Calculated properties

| Crystal | Symmetry | Theory | Remark | Result |
|---|---|---|---|---|
| CoZn2In | P-421m | r2SCAN | - | magnetic moment 1.0 μB per formula unit |
| orthorhombic Nb2MnFe3Si3 | Ima2, no. 46 | PBE | another spin order may be lower | net moment per formula unit 6.91 μB |
| monoclinic Ra2AcIrO6 | C2/m, no. 12 | r2SCAN | - | total magnetic moment 2.0 μB per formula unit |
| VO2F | P212121 | r2SCAN+rVV10 | - | total spin moment 0.00 μB per formula unit |
| ilmenite-type ZnMnO3 | - | r2SCAN+U | - | magnetic moment 3.0 μB per formula unit |
| monoclinic Fe2RhCl8 | Cm, no. 8 | r2SCAN+U+rVV10 | - | magnetic moment 0.00 μB per formula unit |
| cubic PaIrSn | F-43m, no. 216 | r2SCAN | - | total magnetic moment per formula unit 0.00 μB |
| Mg3Ti2B10 | P6/mmm | r2SCAN | - | total spin moment per formula unit 0.00 μB |
| tetragonal LiMnF4 | I4_1md, no. 109 | r2SCAN | - | net moment 4.00 μB/formula unit |
| monoclinic Ca2CoIrO6 | P2_1/c, no. 14 | r2SCAN+U | - | total spin moment per formula unit 0.00 μB |
| KAgZnF4 | I4mm | HSE06 | - | net magnetic moment 0.00 μB per formula unit |
| tetragonal BaSrFe2O6 | P4/mmm, no. 123 | r2SCAN | - | net magnetic moment 7.82 μB per formula unit |
| cubic NbBO4 | F-43m, no. 216 | HSE06 | - | total magnetic moment 0.00 μB per formula unit |
| orthorhombic Fe6MnPdB4 | Amm2, no. 38 | r2SCAN | another spin order may be lower | total magnetic moment 17.17 μB per formula unit |
| tetragonal Cs4GeO4 | P-42_1c, no. 114 | r2SCAN | - | total magnetic moment per formula unit 0.00 μ_B |
| Bi2ScTe3Cl3 | R-3 | r2SCAN+rVV10 | - | total magnetic moment 0.00 μB per formula unit |
| orthorhombic KLiWCl6 | Pmmm, no. 47 | r2SCAN+U | - | total magnetic moment 0.00 μB per formula unit |
| VNb2S3Se3 | P3m1 | rev-vdW-DF2 | another spin order may be lower | total magnetic moment 0.80 μB per formula unit |
| rhombohedral Rb2MgSb4O12 | R-3, no. 148 | r2SCAN+rVV10 | - | total magnetic moment 0.00 μB per formula unit |
| monoclinic AgNiO2 | C2/m, no. 12 | r2SCAN+U | - | magnetic moment 1.0 μB per formula unit |
| orthorhombic Hg4TaCl6 | Cmcm, no. 63 | r2SCAN+rVV10 | - | magnetic moment 0.00 μB per formula unit |
| monoclinic GaSiPN4 | Cc, no. 9 | r2SCAN | - | total magnetic moment 0.00 μB per formula unit |
| rhombohedral MnRh2GaAl3 | R3m, no. 160 | r2SCAN | - | total spin moment 0.00 μB/formula unit |
| tetragonal SiB4O8 | I-4, no. 82 | r2SCAN | - | total magnetic moment 0.00 μB/formula unit |